First-principles data

At the PBEsol+DMFT level, the (100) surface plane of LaNiGe3 (I4mm, No. 107) (4.4-Å-thick slab) shows an electronic heat capacity coefficient γ of 5.590 mJ/(mol K²).
At the DFT-r2SCAN level, LaZn2Ga2 (I4/mmm, No. 139) shows an energy above hull of 38 meV/atom, a cohesive energy of 3.06 eV/atom, a states at Fermi level of 0.32 per eV per atom, an unenhanced Sommerfeld coefficient of 3.75 mJ/(mol K²) and a density of 6.96 g/cm³.
At the DFT-r2SCAN level, RhAg2Zn5 (I4/mmm) shows an energy above hull of 25 meV/atom, a cohesive energy of 2.51 eV/atom, a states at Fermi level of 0.27 per eV per atom, an unenhanced Sommerfeld coefficient of 5.04 mJ/(mol K²) and a density of 9.24 g/cm³.
At the DFT-r2SCAN level, La2In3Al (Fmmm, No. 69) shows an energy above hull of 27 meV/atom, a cohesive energy of 3.72 eV/atom, a states at Fermi level of 0.49 per eV per atom, an unenhanced Sommerfeld coefficient of 6.90 mJ/(mol K²) and a density of 6.55 g/cm³.
At the DFT-r2SCAN level, YMn2PN (Cmcm, No. 63) shows an energy above hull of 0.0 meV/atom, a cohesive energy of 4.87 eV/atom, a states at Fermi level of 0.42 per eV per atom, an unenhanced Sommerfeld coefficient of 4.95 mJ/(mol K²) and a density of 5.81 g/cm³.
At the r2SCAN, harmonic, at constant volume level, NiPd2Te2 (Ibam, No. 72) shows a harmonic heat capacity at 298 K by r2SCAN of 120.5 J/(mol K).
At the DFT-r2SCAN level, Sr2NiPd3Ga4 (P-4m2, No. 115) shows an energy above hull of 46 meV/atom, a cohesive energy of 3.84 eV/atom, a states at Fermi level of 0.50 per eV per atom, an unenhanced Sommerfeld coefficient of 11.8 mJ/(mol K²) and a density of 7.11 g/cm³.
According to PBEsol+DMFT, Nb3VRh4 (I4/mmm, No. 139) has an electronic heat capacity coefficient γ of 21.816 mJ/(mol K²).
According to PET-OMAD-S (machine-learned potential), rock salt zirconium(III) nitride (ZrN) (Fm-3m, No. 225) has a mean linear thermal expansion coefficient at 300 K of 6.712 10⁻⁶/K, a mean Grüneisen parameter at 300 K of 1.751, a heat capacity at constant pressure at 300 K of 39.56 J/(mol K) and an entropy at 298.15 K of 38.16 J/(mol K). As measured, it has a linear thermal expansion coefficient of 7.2 10⁻⁶/K (B1 (NaCl)), a heat capacity of 9.65 cal/(mol K) (298.15 K, low-temperature calorimetry) and a standard entropy of 9.29 cal/(mol K) (298 K, S298 - S0, without zero-point entropy).
At the PET-OMAD-S (machine-learned potential) level, In5P2As3 (I-4m2, No. 119) shows a lowest optical phonon at the zone centre (negative if imaginary) of 43.27 cm⁻¹, a mean linear thermal expansion coefficient at 300 K of 4.402 10⁻⁶/K, a mean Grüneisen parameter at 300 K of 0.526, a heat capacity at constant pressure at 300 K of 234.1 J/(mol K) and an entropy at 298.15 K of 373.1 J/(mol K).
According to DFT-r2SCAN, AgAuZn (Imm2, No. 44) has an energy above hull of 43 meV/atom, a cohesive energy of 2.71 eV/atom, a states at Fermi level of 0.25 per eV per atom, an unenhanced Sommerfeld coefficient of 1.77 mJ/(mol K²), a density of 12.64 g/cm³ and a formation energy with spin-orbit coupling of -0.128 eV/atom.
At the r2SCAN, harmonic, at constant volume level, Cu4Zn3Al (Im-3m) shows a harmonic heat capacity at 298 K by r2SCAN of 188.0 J/(mol K).
According to DFT-r2SCAN, BaZnSn (P63/mmc) has an energy above hull of 0.0 meV/atom, a cohesive energy of 2.89 eV/atom, a states at Fermi level of 0.16 per eV per atom, an unenhanced Sommerfeld coefficient of 1.14 mJ/(mol K²), a density of 5.61 g/cm³ and a formation energy with spin-orbit coupling of -0.637 eV/atom.
According to PET-MAD, harmonic, on a structure that the potential relaxed and DFT didn't, Ru2Cu3 (P2/m, No. 10) has a ratio of the lowest phonon gap's upper edge to its lower (1 if there is no gap) by a learned potential of 1, a zero-point energy by a learned potential of 32.0 meV per atom and a vibrational entropy at 298 K by a learned potential of 158.0 J/(mol K).
At the DFT-r2SCAN level, YZrRuIr (F-43m, No. 216) shows an energy above hull of 77 meV/atom, a cohesive energy of 6.52 eV/atom, a states at Fermi level of 0.32 per eV per atom, an unenhanced Sommerfeld coefficient of 3.00 mJ/(mol K²), a density of 10.6 g/cm³ and a formation energy with spin-orbit coupling of -0.708 eV/atom.
At the DFT-r2SCAN level, TiNbGa6 (P4/mmm, No. 123) shows an energy above hull of 0.0 meV/atom, a cohesive energy of 3.90 eV/atom, a states at Fermi level of 0.20 per eV per atom, an unenhanced Sommerfeld coefficient of 3.84 mJ/(mol K²) and a density of 7.46 g/cm³.